Simulation summary

1. D019 AlZr₃: DFT (r2SCAN) product of resistivity and electron mean free path along the least favourable axis 31.1 ×10⁻¹⁶ Ω m²